r²SCAN+rVV10 gives MnC10O2N8H8 (P-1, triclinic) a monolayer thickness between outermost atomic centers of 5.12 Å, a basal spacing of the crystal of 6.14 Å and a minimum interatomic separation between neighbouring layers of 2.35 Å. r²SCAN+rVV10 gives CeNCl (R-3m) a monolayer thickness between outermost atomic centers of 6.47 Å, a strain ε of the layer when freed from the bulk of 0.0 %, a basal spacing of the crystal of 9.36 Å and a minimum interatomic separation between neighbouring layers of 3.67 Å. r²SCAN+rVV10 predicts that H5As3O10 (P-1, triclinic) has a monolayer thickness between outermost atomic centers of 5.82 Å, a basal spacing of the crystal of 5.42 Å and a minimum interatomic separation between neighbouring layers of 1.64 Å. r²SCAN+rVV10 gives CeYC2Cl2 (Cm) a monolayer thickness between outermost atomic centers of 6.49 Å, a basal spacing of the crystal of 9.36 Å and a minimum interatomic separation between neighbouring layers of 3.64 Å.